We ran r2SCAN on cubic Ca6HfS8 [Fm-3m] and found that its cell volume (60 atoms) is 1442 Å³.

When delta-Ni2Al3 [P-3m1] is calculated with PW91, the unit cell volume (Z = 1) is 69.42 Å³.

When tetragonal BiCe4N2Te [P4mm] is calculated with PBE, the cell volume V is 201.5 Å³ and the number of atoms in the cell is 8.

We ran r2SCAN on spinel MgSc2Se4 and found that its volume of the conventional unit cell is 1395 Å³ and its number of atoms in the cell is 56.

When tetragonal Mo4P5 [I41md] is calculated with r2SCAN, the unit cell volume is 531.0 Å³ and the number of atoms in the cell is 36.

We ran SevenNet-0 (machine-learned potential) on orthorhombic As2Ga3InSb2 [Pmm2] and found that its volume of the unit cell is 226.1 Å³, its number of formula units Z is 1 and its volume per atom is 28.26 Å³.

When orthorhombic GeScSiTa [Pmc21] is calculated with SevenNet-l3i5 (machine-learned potential), the unit-cell volume (8 atoms) is 136.4 Å³.

We ran r2SCAN+rVV10 on Sn2STe [Pmn21] and found that its cell volume is 228.4 Å³ and its number of formula units Z is 2.

We ran r2SCAN+rVV10 on tetragonal GdSe6Tl9 [I4/m] and found that its volume of the unit cell (32 atoms) is 917.1 Å³.

We ran r2SCAN on orthorhombic Pd2SiYb [Pnma] and found that its unit-cell volume (Z = 4) is 277.8 Å³.

When cubic Fe4ReTi3 [Im-3m] is calculated with LDA, the cell volume V is 193.8 Å³ and the number of formula units Z is 2.

When GaTi2VO8 [P2/c] is calculated with r2SCAN+rVV10, the volume of the unit cell is 238.8 Å³ and the number of formula units Z is 2.

When cubic CaLaMoO6Tl [F-43m] is calculated with PBE, the unit cell volume is 578.6 Å³ and the number of formula units Z is 4.

We ran r2SCAN on Sr2NiO2F2 [I4/mmm] and found that its volume of the conventional unit cell is 198.1 Å³, its number of atoms in the cell is 14 and its volume per atom is 14.15 Å³.

When monoclinic Al2InN4Y [P2/m] is calculated with PBEsol, the unit cell volume is 86.60 Å³ and the number of atoms in the cell is 8.

We ran r2SCAN on trigonal AlGaSb2 [P3m1] and found that its unit cell volume is 116.8 Å³, its number of formula units Z is 1 and its volume per atom is 29.21 Å³.

We ran MACE-MPA-0 (machine-learned potential) on rhombohedral AsBrMgZn [R3m] and found that its volume of the conventional unit cell (hexagonal axes, 12 atoms) is 342.7 Å³.

We ran r2SCAN on RbMg2PS [I4mm] and found that its conventional cell volume (10 atoms) is 262.3 Å³.

When monoclinic CdMg3PbSeTe4 [Cm] is calculated with LDA, the volume of the conventional unit cell (20 atoms) is 679.6 Å³.

We ran r2SCAN on hexagonal Ga2U [P6/mmm] and found that its unit cell volume (Z = 1) is 63.87 Å³ and its volume per atom is 21.29 Å³.

We ran r2SCAN on rhombohedral S2TlY [R-3m] and found that its unit cell volume (hexagonal axes) is 314.8 Å³ and its number of formula units Z is 3.

We ran r2SCAN+D4 on hexagonal AsPtY [P63/mmc] and found that its cell volume V is 239.8 Å³, its number of formula units Z is 4 and its volume per atom is 19.98 Å³.

When Bi-IV [Cmce] is calculated with PBEsol, the volume of the unit cell is 493.7 Å³, the number of atoms in the cell is 16 and the volume per atom is 30.86 Å³.

When rhombohedral AsCu5 [R32] is calculated with SevenNet-l3i5 (machine-learned potential), the unit cell volume (hexagonal axes) is 227.8 Å³ and the number of formula units Z is 3.

We ran SCAN on Si3Bi4 [P-43m] and found that its cell volume V is 214.9 Å³ and its number of formula units Z is 1.

When tetragonal AlW2 [I4/mcm] is calculated with r2SCAN, the cell volume (12 atoms) is 183.2 Å³ and the volume per atom is 15.27 Å³.

When trigonal BaSi2 [P-3m1] is calculated with PET-OMat-S (machine-learned potential), the volume of the unit cell (Z = 1) is 77.24 Å³.

We ran r2SCAN on tetragonal LaMg5Ru2 [P42/ncm] and found that its volume of the conventional unit cell (Z = 4) is 675.5 Å³.

When monoclinic As4CaH4Mg3 [P2] is calculated with PBEsol, the unit cell volume (12 atoms) is 219.1 Å³ and the volume per atom is 18.26 Å³.

We ran HSE12s on BaMgCu2 [R-3m] and found that its cell volume (hexagonal axes) is 313.2 Å³ and its number of atoms in the cell is 12.

When monoclinic CoMoNiSi3 [Pm] is calculated with PBEsol, the unit-cell volume (12 atoms) is 160.6 Å³.

We ran r2SCAN on Y2Au3Zn [Fmmm] and found that its unit-cell volume is 1011 Å³ and its number of atoms in the cell is 48.